Computed values

InAsO4 [I41/amd] (at 300 K) was studied in r2SCAN, where its lattice thermal conductivity equals 6.2 W/(m K), its lattice contribution to thermal conductivity in the isotopically pure limit equals 6.2 W/(m K), its lattice thermal conductivity at a crystallite size of 100 nm equals 4.7 W/(m K), its lattice thermal diffusivity equals 2.5 mm²/s, its constant-volume volumetric heat capacity ρc_v equals 2.54 MJ/(m³ K) and its mode-heat-capacity-weighted average anharmonic linewidth as a percentage of frequency equals 2.5.
Within r2SCAN+rVV10, C₂₆H₁₄Cl₂N₂O₄ [P1̄] is found to have a me* (DOS) of 5.1 mₑ, a NC (300 K) of 2.9e+20 per cm³, an energy separation to the next conduction band of 0.49 eV, a hole mass of 3.3 mₑ, a mdh* of 3.4 mₑ and an effective valence band density of states (300 K) of 1.6e+20 per cm³.
Within r2SCAN, Ag₂Pd₄Sr [I4/mmm] is found to have a size of the Pd NMR quadrupolar coupling CQ of 78.5 MHz, a maximum palladium nuclear quadrupole resonance (NQR) frequency of 21.4 MHz, a Vzz(Ag) of -1.05 ×10²¹ V/m² and an asymmetry parameter of the electric field gradient at Ag of 0.00.
Within HSE06, Ruddlesden–Popper La₂Na₂O₁₀Ti₃ is found to have a calculated smallest direct gap of 3.82 eV and a calculated SOC-corrected band gap of 3.66 eV. Experimentally, it has a band gap of 3.5 eV (powder).
Within r2SCAN+U, Ca4Mn3SbO12 [P-1] is found to have an electronic density of states at the Fermi level N(EF) of 0.090 per eV per atom.
Within r2SCAN, Au₂Sb₃ [R3̄m] is found to have a hyperbolic bandwidth of 0.00 eV and an average interband dielectric loss factor ε″ over the 800–2500 nm band of 50.
Within r2SCAN, schreibersite (Fe₂NiP) is found to have an orbital-resolved DOS at EF for Fe 3d (eV⁻¹ per Fe atom) of 0.71, an orbital-resolved DOS at EF for Ni 3d (eV⁻¹ per Ni atom) of 0.49 and an orbital-resolved DOS at EF for P 3p (eV⁻¹ per P atom) of 0.17.
Within r2SCAN, AlBiS₂ [P2/c] is found to have a net magnetization of 0.00 Bohr magnetons per atom.
BaOSnSr₂ [P4/mmm] was studied in MACE-MPA-0 (machine-learned potential), where its isotropic aggregate VS equals 2.494 km/s and its ΘD (elastic) equals 265.3 K.
P63/mmc Ti(10-10) on Pnma Rb2ZnCl4(011) was studied in r2SCAN+rVV10, where its minimum interfacial distance equals 2.46 Å and its interface dipole equals 0.655 eV.
Within HSE06, S_O in non-crystalline Ge₃₃.₃₃O₆₆.₆₇ (at.%) (mean over sites) (remark: this method failed its lab check; a learned potential made the glass) is found to have a trap level Et − Ev (+2/+1) of 2.18 eV, a trap depth Ec − Et (+2/+1) of 3.04 eV, a trap level Et − Ev (+1/0) of 1.18 eV, a trap depth Ec − Et (+1/0) of 4.04 eV, a trap level Et − Ev (+2/0) of 1.68 eV and a trap depth Ec − Et (+2/0) of 3.54 eV.
Within r2SCAN, Pt₅S₆Tl₂ [P2₁/c] is found to have a me* (DOS) of 2.7 mₑ, a NC (300 K) of 1.1e+20 per cm³, an energy separation to the next conduction band of 0.00 eV, a hole mass of 1.4 mₑ, a mdh* of 1.6 mₑ and an effective valence band density of states (300 K) of 5.2e+19 per cm³.
holmium(III) oxide (Ho₂O₃) [C2/m] was studied in r2SCAN, where its hole eff. mass (b direction) equals 2.3 mₑ, its hole effective mass at 20° from the normal to the bc plane equals 2.9 mₑ and its mh* (20° from c) equals 5.5 mₑ.
As₂IrRhSr [I4̄m2] was studied in r2SCAN, where its orbital-resolved DOS at EF for Sr 4d (eV⁻¹ per Sr atom) equals 0.41, its orbital-resolved DOS at EF for Rh 4d (eV⁻¹ per Rh atom) equals 0.37, its orbital-resolved DOS at EF for Ir 5d (eV⁻¹ per Ir atom) equals 0.39, its orbital-resolved DOS at EF for As 4s (eV⁻¹ per As atom) equals 0.037 and its orbital-resolved DOS at EF for As 4p (eV⁻¹ per As atom) equals 0.29.
An Al_Zr-F_O pair in monoclinic zirconium dioxide [P2₁/c] was studied in HSE06, where its net magnetic moment of the defect with charge +1 equals 1 Bohr magnetons and its net magnetic moment of the defect with charge 0 equals 0 Bohr magnetons.
Within r2SCAN+rVV10 with HSE06 band edges, Cl_S in GePdS₃ [C2/m] (site 4i at 0.13 0 0.97, in the growth that favours it most) is found to have a formation energy ΔEf with the Fermi level at the center of the bandgap of 0.98 eV.